DFT results

| Crystal | Space group | Method | Result |
|---|---|---|---|
| cubic GeSb | Fm-3m, cubic | PET-OMAD-S (machine-learned potential) | unit cell volume (8 atoms) 188.1 Å³; volume per atom 23.51 Å³ |
| tetragonal Fe7Sn | I4/mmm, tetragonal | DFT (LDA) | volume of the unit cell (16 atoms) 183.7 Å³; volume per atom 11.48 Å³ |
| monoclinic PdAgBr6 | C2/m, monoclinic | rev-vdW-DF2 | unit cell volume (Z = 2) 452.5 Å³; volume per atom 28.28 Å³ |
| monoclinic PbV2O6 | C2/m, monoclinic | vdW-DF2 | volume of the conventional unit cell 293.1 Å³; number of formula units Z 2 |
| cubic NaAu3GeTe4 | P-43m, cubic | SevenNet-0 (machine-learned potential) | unit cell volume 303.7 Å³; number of atoms in the cell 9 |
| hexagonal Zr2NTe | P63/mmc, hexagonal | PET-MAD-S 1.6 (machine-learned potential) | volume of the conventional unit cell (Z = 2) 141.1 Å³ |
| PbZnSTe | Pmmn | PET-OMAD-S (machine-learned potential) | unit cell volume 191.8 Å³; number of atoms in the cell 8 |
| Gd2Cr2C3 | C2/m | DFT (r2SCAN) | conventional cell volume 193.1 Å³; number of atoms in the cell 14 |
| rhombohedral Mg8N4H3F | R-3m, rhombohedral | hybrid DFT (HSE06) | volume of the conventional unit cell (hexagonal axes) 530.4 Å³; number of atoms in the cell 48 |
| CaC2-II | C2/c, monoclinic | PET-OMat-S (machine-learned potential) | unit cell volume (Z = 4) 194.8 Å³ |
| rhombohedral Li2CaZr2N4 | R-3m, rhombohedral | DFT (r2SCAN) | unit cell volume (hexagonal axes, Z = 3) 310.8 Å³; volume per atom 11.51 Å³ |
| tetragonal SrSbBi | P4/nmm, tetragonal | MACE-MPA-0 (machine-learned potential) | unit cell volume 218.6 Å³; number of formula units Z 2 |
| Nb | - | revPBE | unit cell volume (2 atoms) 36.61 Å³ |
| trigonal SrCu2SnSb2 | P-3m1, trigonal | hybrid DFT (HSE06) | volume of the conventional unit cell 149.8 Å³; number of atoms in the cell 6; volume per atom 24.96 Å³ |
| monoclinic Y4SeS4 | C2/m, monoclinic | PET-MAD-S 1.6 (machine-learned potential) | volume of the conventional unit cell (Z = 2) 440.5 Å³ |
| Sc6As2PS3 | C2/m | PET-OMAD-S (machine-learned potential) | conventional cell volume 436.1 Å³; number of formula units Z 2; volume per atom 18.17 Å³ |
| rhombohedral Sc2BiSe | R-3m, rhombohedral | MS-B86bl | unit cell volume (hexagonal axes) 285.6 Å³; number of atoms in the cell 12 |
| monoclinic V3WTi2C6 | C2/m, monoclinic | SevenNet-0 (machine-learned potential) | unit cell volume 231.9 Å³; number of atoms in the cell 24 |
| monoclinic Ga4TiO8 | C2/m, monoclinic | DFT (r2SCAN) | unit cell volume 291.2 Å³; number of atoms in the cell 26; volume per atom 11.20 Å³ |
| vacancy-ordered double perovskite Cs2WCl6 | Fm-3m | PET-OMat-S (machine-learned potential) | unit cell volume 1191 Å³; number of formula units Z 4 |
| cubic Ti4GeC3 | P-43m, cubic | GFN1-xTB (tight binding) | cell volume V (8 atoms) 120.1 Å³ |
| body-centered tetragonal In | - | PW91 | volume of the unit cell 54.48 Å³; number of atoms in the cell 2 |
| rhombohedral Sc4ZnGa3 | R-3m, rhombohedral | DFT (r2SCAN) | cell volume (hexagonal axes) 445.9 Å³; number of atoms in the cell 24 |
| monoclinic Nb2Pd8Pt | C2/m, monoclinic | DFT (r2SCAN) | unit cell volume 335.9 Å³; number of atoms in the cell 22 |
| V5O4F2 | P-3m1 | r2SCAN+rVV10 | cell volume (Z = 1) 112.6 Å³ |
| ZrBe2C2 | P-3m1 | r2SCAN+rVV10 | unit cell volume (Z = 1) 46.95 Å³ |
| YCu3Si2 | Cmmm | DFT-PBEsol | cell volume V 172.2 Å³; number of atoms in the cell 12; volume per atom 14.35 Å³ |
| monoclinic HfMoSn3Se10 | Cm, monoclinic | rVV10 | conventional cell volume (30 atoms) 774.1 Å³ |
| rhombohedral TiV2RuO6 | R3, rhombohedral | PET-OMat-S (machine-learned potential) | volume of the conventional unit cell (hexagonal axes, Z = 3) 320.1 Å³; volume per atom 10.67 Å³ |
| Cu2PO4 | I-42m | vdW-DF3-opt2 | unit cell volume (Z = 2) 165.6 Å³ |
| monoclinic PbNiSi2O6 | C2/c, monoclinic | r2SCAN+U | volume of the conventional unit cell 469.2 Å³; number of formula units Z 4; volume per atom 11.73 Å³ |
| orthorhombic Nb13Rh3 | Amm2, orthorhombic | DFT (r2SCAN) | cell volume 549.8 Å³; number of atoms in the cell 32 |